When ordered Mg0.25Cd0.5Zn0.25Te (No. 25) is calculated with B1WC (remark: doubtful: it includes the strain energy of another functional's geometry), the formation energy referenced to the Pmm2 phases of Cd3ZnTe4 and Mg3ZnTe4 is -0.869 meV atom⁻¹.